{"formula": "Ga₃CsS₅", "sg": "#14", "xc": "r²SCAN+rVV10", "distance to the next valence band [eV]": 0.00}
{"formula": "SrSbS2I", "sg": "P21/m", "xc": "r²SCAN+rVV10", "distance to the next valence band [eV]": 0.22}
{"formula": "Cs₂Te₄O₉ (cesium tetratellurite)", "sg": "#122", "xc": "DFT-r2SCAN", "distance to the next valence band [eV]": 0.00}
{"formula": "Sr₃GeS₄", "sg": "#47", "xc": "r²SCAN+rVV10", "distance to the next valence band [eV]": 0.84}